tetragonal Al2CoFe4 (I4/mmm, #139) | r2SCAN | cell volume 166.6 Å³ | number of formula units Z 2 | volume per atom 11.90 Å³